DFT results

Q: What does GFN1-xTB (tight binding) give for orthorhombic Pb₈SSe₇ [#38]?
A: The volume of the unit cell is 831.0 Å³, the number of formula units Z is 2 and the volume per atom is 25.97 Å³.

Q: What does PET-OMAD-S (machine-learned potential) give for Cd2HgS3 [Imm2]?
A: The unit cell volume is 299.0 Å³ and the number of formula units Z is 2.

Task: estimate the PBE result for monoclinic magnesium iodate [#4].
Answer: unit cell volume 286.9 Å³ and number of formula units Z 2

Task: estimate the r²SCAN result for monoclinic cesium nickel sulfide Cs₃NiS₃ [#12].
Answer: unit cell volume (28 atoms) 960.4 Å³ and volume per atom 34.30 Å³

Task: estimate the r²SCAN result for V3Rh2Ir3 [Immm].
Answer: volume of the unit cell 218.9 Å³ and number of atoms in the cell 16

Q: What does HSE06+D3(BJ) give for NbPt4Se8Te2 [P3m1] (remark: doubtful: it relaxed to a cell whose proportions differ from the given one's by over 8%)?
A: The unit cell volume is 305.4 Å³, the number of atoms in the cell is 15 and the volume per atom is 20.36 Å³.

Q: What does r²SCAN+SOC give for trigonal strontium gold magnesium phosphide Sr₃Au₂Mg₂P₄ [#164]?
A: The volume of the unit cell (11 atoms) is 254.5 Å³ and the volume per atom is 23.13 Å³.

Q: What does HSE06 give for In3BPSb3 [R3m]?
A: The volume of the conventional unit cell (hexagonal axes) is 677.5 Å³ and the number of formula units Z is 3.

Task: estimate the PBEsol result for Ni8Mg [I4/mmm].
Answer: unit-cell volume 196.4 Å³ and number of formula units Z 2

Task: estimate the CHGNet 0.3.0 (machine-learned potential) result for hexagonal GdH₃O₃.
Answer: unit cell volume 129.7 Å³, number of atoms in the cell 14 and volume per atom 9.263 Å³

Task: estimate the r²SCAN+rVV10 result for rhombohedral Cl₅In₃Se₂ [#146].
Answer: volume of the unit cell (hexagonal axes, 60 atoms) 1597 Å³

Task: estimate the r²SCAN result for tetragonal intermetallic MgZr₂Ir₂ [#127].
Answer: cell volume 189.8 Å³, number of formula units Z 2 and volume per atom 18.98 Å³

Task: estimate the r²SCAN result for monoclinic lead sulfite [#11].
Answer: unit cell volume (10 atoms) 147.4 Å³

Task: estimate the SevenNet-l3i5 (machine-learned potential) result for orthorhombic cobalt platinum silicide CoPtSi₂ [#31].
Answer: unit-cell volume (8 atoms) 108.1 Å³ and volume per atom 13.51 Å³

Q: What does LDA give for tetragonal Cl₂ILi₂Tl [#121]?
A: The volume of the unit cell is 596.4 Å³, the number of atoms in the cell is 24 and the volume per atom is 24.85 Å³.

Task: estimate the PBE result for tetragonal intermetallic BaScSn [#139].
Answer: unit cell volume (12 atoms) 415.4 Å³

Task: estimate the GFN1-xTB (tight binding) result for orthorhombic gallium aluminum phosphide GaAl₂P₃ [#44].
Answer: unit cell volume (Z = 2) 261.0 Å³

Task: estimate the PBEsol result for orthorhombic NiP₂S₄Ti₅ [#51].
Answer: unit cell volume (Z = 2) 365.3 Å³

Q: What does GFN1-xTB (tight binding) give for Al4PAs3 [Cm]?
A: The volume of the conventional unit cell is 344.6 Å³, the number of formula units Z is 2 and the volume per atom is 21.54 Å³.

Q: What does PET-MAD-S 1.6 (machine-learned potential) give for trigonal intermetallic Sn₂CuAu [#164]?
A: The volume of the conventional unit cell (Z = 1) is 82.86 Å³ and the volume per atom is 20.72 Å³.

Task: estimate the HSEsol result for orthorhombic copper zinc silicon selenide [#31].
Answer: volume of the unit cell 332.0 Å³ and number of atoms in the cell 16

Q: What does LDA give for cubic germanium nitride [#220]?
A: The volume of the conventional unit cell (Z = 4) is 313.2 Å³ and the volume per atom is 11.18 Å³.

Task: estimate the rev-vdW-DF2 result for trigonal Al₂CdGeO₅ [#156].
Answer: volume of the unit cell 101.4 Å³ and number of formula units Z 1

Q: What does LDA give for hexagonal gallium nitride [#194]?
A: The unit cell volume is 59.77 Å³ and the number of formula units Z is 2.